Calculated properties

hcp Re (space group P63/mmc), +2.4% biaxial strain in the (0001) plane, other dimensions held by r²SCAN => calculated band gap 0.0 eV; vs expt.: unstrained Re (P63/mmc): band gap 0 eV (a metal, no gap)